DFT results

Formula & Space group & Theory & Result \\
\hline
Y₄In₃GaSe₂ & Pm & PET-OMAD-S (machine-learned potential) & unit cell volume 240.3 Å³; number of formula units Z 1; volume per atom 24.03 Å³ \\
Ge2TeS3 & C2 & r2SCAN-L & unit cell volume (12 atoms) 325.9 Å³ \\
L12 YPd₃ & Pm-3m & PBEsol & unit cell volume 66.72 Å³; number of formula units Z 1; volume per atom 16.68 Å³ \\
NiAs-type SnCu & - & PBEsol & unit cell volume 73.29 Å³; number of formula units Z 2 \\
Gd₃Na₂InS₆ & C2/m & r2SCAN & unit cell volume (24 atoms) 589.6 Å³; volume per atom 24.57 Å³ \\
yttrium niobate (YNbO₄) & P2₁ & r2SCAN+rVV10 & unit cell volume 142.0 Å³; number of atoms in the cell 12; volume per atom 11.84 Å³ \\
LaYMn₂Si₂ & P4mm & r2SCAN & unit cell volume 124.7 Å³; number of atoms in the cell 6; volume per atom 20.78 Å³ \\
KAuTe & Pmma & BEEF-vdW & unit cell volume 235.0 Å³; number of formula units Z 2; volume per atom 39.17 Å³ \\
silver(I) chloride (AgCl) & P6₃/mmc & PBEsol+D3(BJ) & unit cell volume 76.15 Å³; number of atoms in the cell 4; volume per atom 19.04 Å³ \\
NaLiBi2O6 & R3 & PBE & unit cell volume (hexagonal axes) 393.3 Å³; number of formula units Z 3; volume per atom 13.11 Å³ \\
Ge₂N₂O & Cmc2₁ & LDA & unit cell volume 265.7 Å³; number of atoms in the cell 20; volume per atom 13.28 Å³ \\
orthorhombic aluminum tungstate & - & r2SCAN, at 300 K with vibrations & unit cell volume 1053 Å³; number of formula units Z 4 \\
Ni₇Pd & Fm-3m & EAM (force field) & unit cell volume (32 atoms) 367.2 Å³ \\
Hf₃ZrTi₂N₆ & P-6m2 & MACE-MPA-0 (machine-learned potential) & unit cell volume 132.7 Å³; number of formula units Z 1 \\
WSTe & P6₃mc & PBE+D3(BJ) & unit cell volume 122.4 Å³; number of formula units Z 2; volume per atom 20.41 Å³ \\
Sc₃AlO & P6₃/mmc & r2SCAN & unit cell volume (10 atoms) 170.8 Å³; volume per atom 17.08 Å³ \\
antiperovskite Fe₃RhN & - & r2SCAN & unit cell volume 56.50 Å³; number of atoms in the cell 5; volume per atom 11.30 Å³ \\
cadmium indium sulfide (CdIn₂S₄) & I4/m & PBEsol & unit cell volume (Z = 2) 351.6 Å³; volume per atom 25.12 Å³ \\
Ti₅Ge₄ & Pnma & PBEsol & unit cell volume (Z = 4) 562.0 Å³ \\
Sr₂CaI₆ & P-62m & r2SCAN & unit cell volume 333.7 Å³; number of atoms in the cell 9 \\
Cs3MgH5 & I4/mcm & PBE & unit cell volume (36 atoms) 912.6 Å³ \\
Cs₂TlBi & C2/c & PBE & unit cell volume (32 atoms) 1730 Å³ \\
Ba₂MnHfTe₅ & Cmc2₁ & r2SCAN+rVV10 & unit cell volume (Z = 4) 1230 Å³ \\
CrB-type vanadium monoboride & Cmcm & PBEsol & unit cell volume (Z = 4) 70.92 Å³ \\
In3PSb2 & Imm2 & revPBE & unit cell volume (Z = 2) 399.6 Å³ \\
Hf₂TaC₂Sb & P6₃/mmc & r2SCAN & unit cell volume (12 atoms) 180.7 Å³ \\
ZrFe2Zn20 & Fd-3m & PBEsol & unit cell volume 2550 Å³; number of atoms in the cell 184 \\
Y2Mn4Al3C3 & C2/c & r2SCAN & unit cell volume (48 atoms) 666.2 Å³ \\
Ba2NpS6 & P42/nmc & r2SCAN+rVV10 & unit cell volume 463.5 Å³; number of atoms in the cell 18 \\
V₁₆Se₁₅Br & Cm & r2SCAN & unit cell volume (64 atoms) 1192 Å³ \\
Hg₆ZnS₂Se₅ & R3m & PBE0 & unit cell volume (hexagonal axes, Z = 3) 1153 Å³; volume per atom 27.45 Å³ \\
B2 ruthenium monosilicide & - & PBEsol & unit cell volume (2 atoms) 24.76 Å³ \\